| compound | space group | theory | vibrational entropy (50 K) [J/(mol K)] | vibrational entropy (100 K) [J/(mol K)] | vibrational entropy (200 K) [J/(mol K)] | vibrational entropy (298 K) [J/(mol K)] | vibrational entropy (600 K) [J/(mol K)] | vibrational entropy (1000 K) [J/(mol K)] | measured |
|---|---|---|---|---|---|---|---|---|---|
| HgCd3Te4 | #215 | r2SCAN+rVV10 | 96.0 | 192.8 | 317.6 | 394.4 | 532.0 | 633.6 | - |
| NbRhGe | F-43m | r2SCAN | 4.8 | 23.1 | 60.3 | 87.0 | 137.4 | 175.2 | - |
| Ge2WF8 | #2 | r2SCAN+U+rVV10 | 51 | 119 | 236 | 324 | 499 | 636 | - |
| CaAlSiH | #156 | r2SCAN | 5.2 | 22.4 | 56.4 | 82.8 | 139.6 | 186.8 | - |
| NiTe6O13 | R-3 | r2SCAN+U | 44 | 134 | 314 | 458 | 762 | 1006 | - |
| weberite-type Ca2Sb2O7 | - | r2SCAN | 11 | 48 | 134 | 209 | 373 | 506 | - |
| Ba5Bi2O10 | #9 | r2SCAN | 73 | 187 | 374 | 512 | 784 | 994 | - |
| bulk Janus 3R-MoSeS | - | r2SCAN+rVV10 | 4.8 | 18.6 | 49.8 | 74.1 | 123.0 | 160.2 | - |
| MoO3 | #7 | r2SCAN | 4.8 | 18.0 | 48.0 | 74.0 | 131.2 | 178.8 | MoO3 (orthorhombic, Pnma): standard entropy = 77.76 J/(mol K) (298.15 K, low-temperature calorimetry) |
| Fe3AlC | #166 | r2SCAN | 5.0 | 26.0 | 73.0 | 110.5 | 187.5 | 248.5 | - |
| AgNiF6 | #14 | r2SCAN+U | 12.0 | 47.2 | 124.0 | 185.6 | 312.8 | 411.2 | - |
| MgCdS2 | #122 | r2SCAN | 16.0 | 42.0 | 88.4 | 122.4 | 188.4 | 238.4 | - |
| quadruple perovskite NaCu3Ru4O12 | - | r2SCAN | 12 | 72 | 222 | 358 | 658 | 902 | - |
| Sc3AsTe3 | #176 | r2SCAN+rVV10 | 31.5 | 94.5 | 192.5 | 256.9 | 375.9 | 464.1 | - |
| Ba3FeSbO7 | #107 | r2SCAN+U | 24 | 84 | 202 | 294 | 482 | 631 | - |
| SrSbAsO6 | #149 | r2SCAN | 11.7 | 40.5 | 103.5 | 161.1 | 291.6 | 399.6 | - |
| blödite-type Na2Cd(SO4)2·4H2O | - | r2SCAN | 40 | 127 | 282 | 408 | 698 | 952 | - |
| CaC4O4 | I41/amd | r2SCAN | 18.9 | 58.5 | 126.0 | 176.4 | 288.0 | 385.2 | - |
| inverse spinel CuCo2O4 | #74 | r2SCAN+U | 3.5 | 18.2 | 63.0 | 107.8 | 210.0 | 294.0 | - |
| PbAl2S4 | #66 | r2SCAN | 35.0 | 79.8 | 156.1 | 212.8 | 325.5 | 413.0 | - |
| Cs2MoSe4 | #62 | r2SCAN+rVV10 | 81.2 | 163.1 | 265.3 | 330.4 | 448.7 | 537.6 | - |
| olivine LiMnPO4 | - | r2SCAN+U | 5.6 | 26.6 | 77.0 | 119.7 | 217.0 | 299.6 | - |
| VCoSi | #216 | r2SCAN | 1.2 | 9.6 | 36.0 | 59.1 | 106.8 | 143.7 | - |
| Mg2NiCr3S8 | #166 | r2SCAN | 20 | 83 | 228 | 343 | 571 | 745 | - |